Simulation summary

[HSE06 + spin-orbit coupling] cadmium diarsenide (I4122), electrons: Seebeck coefficient at 900 K (doping 1e+18 per cm³) = -505 μV/K, Seebeck coefficient at 900 K (doping 1e+19 per cm³) = -324 μV/K, Seebeck coefficient at 900 K (doping 1e+20 per cm³) = -150 μV/K
[HSE06 + spin-orbit coupling] silver hexafluorotitanate (P42/mnm), electrons (remark: The electrons are so heavy that they may hop rather than move in bands, which the calculation assumes): Seebeck coefficient at 900 K (doping 1e+18 per cm³) = -838 μV/K, Seebeck coefficient at 900 K (doping 1e+19 per cm³) = -640 μV/K, Seebeck coefficient at 900 K (doping 1e+20 per cm³) = -441 μV/K, Seebeck coefficient at 900 K (doping 1e+21 per cm³) = -244 μV/K
[r²SCAN + spin-orbit coupling] ScNH3Cl3 (P-1), electrons (remark: The electrons are so heavy that they may hop rather than move in bands, which the calculation assumes): Seebeck coefficient at 900 K (doping 1e+18 per cm³) = -809 μV/K, Seebeck coefficient at 900 K (doping 1e+19 per cm³) = -611 μV/K, Seebeck coefficient at 900 K (doping 1e+20 per cm³) = -412 μV/K, Seebeck coefficient at 900 K (doping 1e+21 per cm³) = -215 μV/K
[r²SCAN + spin-orbit coupling] BaBi6O20P4 (P-1), electrons: Seebeck coefficient at 900 K (doping 1e+18 per cm³) = -754 μV/K, Seebeck coefficient at 900 K (doping 1e+19 per cm³) = -556 μV/K, Seebeck coefficient at 900 K (doping 1e+20 per cm³) = -356 μV/K, Seebeck coefficient at 900 K (doping 1e+21 per cm³) = -153 μV/K
[r²SCAN + spin-orbit coupling] mercury(I) tellurite (Pma2), electrons: Seebeck coefficient at 900 K (doping 1e+18 per cm³) = -645 μV/K, Seebeck coefficient at 900 K (doping 1e+19 per cm³) = -449 μV/K, Seebeck coefficient at 900 K (doping 1e+20 per cm³) = -267 μV/K, Seebeck coefficient at 900 K (doping 1e+21 per cm³) = -137 μV/K
[r²SCAN + spin-orbit coupling] Mg3WO6 (P21/c), electrons: Seebeck coefficient at 900 K (doping 1e+18 per cm³) = -786 μV/K, Seebeck coefficient at 900 K (doping 1e+19 per cm³) = -588 μV/K, Seebeck coefficient at 900 K (doping 1e+20 per cm³) = -390 μV/K, Seebeck coefficient at 900 K (doping 1e+21 per cm³) = -195 μV/K
[r²SCAN + spin-orbit coupling] Cd4TeSe3 (Pmm2), holes (remark: The undoped crystal's own electrons and holes change the coefficient by 10 μV/K or more up to 10¹⁸ per cm³ at 900 K, and the second set's often at heavier doping and lower temperature too. Those values hang on the gap, and on giving electrons and holes the same relaxation time. r2SCAN usually makes a gap too narrow. HSE06 gives these bands a gap of 1.16 eV): Seebeck coefficient at 900 K (doping 1e+18 per cm³) = 438 μV/K, Seebeck coefficient at 900 K (doping 1e+19 per cm³) = 434 μV/K, Seebeck coefficient at 900 K (doping 1e+20 per cm³) = 246 μV/K, Seebeck coefficient at 900 K (doping 1e+21 per cm³) = 92 μV/K
[r²SCAN + spin-orbit coupling] tetragonal arsenic pentoxide, electrons: Seebeck coefficient at 900 K (doping 1e+18 per cm³) = -519 μV/K, Seebeck coefficient at 900 K (doping 1e+19 per cm³) = -323 μV/K, Seebeck coefficient at 900 K (doping 1e+20 per cm³) = -144 μV/K